DFT results

compound	space group	theory	result
Li3BN2	P42/mnm	DFT (r2SCAN)	unit cell volume (Z = 2) 111.1 Å³; volume per atom 9.260 Å³
CuInB₂C₂	P3̄m1, No. 164	DFT-PBEsol	unit cell volume (6 atoms) 60.72 Å³
YBi₃C₆N₁₂	R3, No. 146	hybrid DFT (HSE06)	unit cell volume (hexagonal axes) 1155 Å³; number of formula units Z 3
ScAlO3	R3c	DFT-PBEsol	unit cell volume (hexagonal axes) 292.6 Å³; number of atoms in the cell 30
MgCoCl₄	P2/m, No. 10	r2SCAN+U+rVV10	unit cell volume 128.6 Å³; number of atoms in the cell 6; volume per atom 21.44 Å³
ZrMoSi	Pnma, No. 62	r2SCAN+SOC	unit cell volume 202.3 Å³; number of formula units Z 4
La₂Ag₃AuSi₄	C222, No. 21	DFT (r2SCAN)	unit cell volume (Z = 2) 393.8 Å³
KMnP	P4/nmm, No. 129	r2SCAN+rVV10	unit cell volume (Z = 2) 133.7 Å³; volume per atom 22.28 Å³
ScYGaN3	P3m1	PET-OMat-S+D3(BJ) (machine-learned potential)	unit cell volume 70.10 Å³; number of atoms in the cell 6
Lu₂Co₂I	P6̄m2, No. 187	DFT (r2SCAN)	unit cell volume 111.9 Å³; number of formula units Z 1
Mg₃Zn₃S₂Se₄	Cm, No. 8	DFT-PBEsol	unit cell volume 553.8 Å³; number of atoms in the cell 24
YPt₂Si₂	P4/nmm, No. 129	DFT (r2SCAN)	unit cell volume 171.5 Å³; number of atoms in the cell 10